DFT results

compound, space group, case, functional, remark, result
BaCu3P3, #223, -, r²SCAN, -, principal EFG component Vzz at the Ba site 0.00 ×10²¹ V/m²; principal EFG component Vzz at the Cu site 2.16 ×10²¹ V/m²; electric field gradient asymmetry η at the copper nucleus 0.00; Cu quadrupolar coupling magnitude 11.5 MHz; highest-frequency Cu NQR line 5.74 MHz; principal EFG component Vzz at the P site 5.66 ×10²¹ V/m²
MoPd4, #166, "biaxial ε∥ = -0.75%, (0001) plane", rSCAN, -, computed electronic band gap 0.00 eV
CaPd2In7, #139, -, r²SCAN, -, principal EFG component Vzz at the Ca site 0.43 ×10²¹ V/m²; electric field gradient asymmetry η at the calcium nucleus 0.00; Ca quadrupolar coupling magnitude 0.426 MHz; highest-frequency Ca NQR line 0.091 MHz; principal EFG component Vzz at the Pd site -1.47 ×10²¹ V/m²; electric field gradient asymmetry η at the palladium nucleus 0.00
C7H6Cl2O3S, P-1, -, r2SCAN+rVV10, -, electron effective mass 9.90 mₑ
SrPtCuSb2, #129, -, r²SCAN, -, (ρλ)_max (worst transport axis) 45.2 ×10⁻¹⁶ Ω m²
Pm-3m YPt3(110) on Imma BaPbO3(001), -, -, r2SCAN+rVV10, -, minimum interfacial distance 1.99 Å; interface dipole Δ -1.40 eV
Ca2BiInO6, #146, -, HSE, -, computed smallest direct gap 2.54 eV; computed band gap including spin-orbit coupling 2.52 eV
Ba6ZrS8, Fm-3m, -, r²SCAN, -, net spin moment 0.00 μB/atom
vacancy-ordered double perovskite Rb2TeCl6, -, -, r2SCAN+rVV10 shifted to the HSE06 gap, -, "optical absorption edge at 10 μm⁻¹ (direct transitions only) 3.53 eV; linear absorption coefficient (direct transitions, 589 nm) 0.00 per μm; limiting efficiency of a 0.5-micrometre-thick solar cell based on the direct absorption spectrum 1.3 %"
Mg5Pd, Cmmm, -, r²SCAN, -, ratio of absorption cross-section to particle volume for a small sphere suspended in water at wavelengths of 400 to 700 nm 10 μm²/μm³; ratio of absorption cross-section to particle volume for a small sphere suspended in water at wavelengths of 700 to 1350 nm 4.2 μm²/μm³
CsRbTlBr3, #11, -, HSE, -, computed smallest direct gap 4.19 eV; computed band gap including spin-orbit coupling 3.90 eV; computed minimum vertical band gap in the presence of SOC 4.00 eV
NaSrSmCl6, P-31c, -, r2SCAN+rVV10, 4f levels left out, E_above_hull 55 meV atom⁻¹; D_calc 3.02 g/cm^3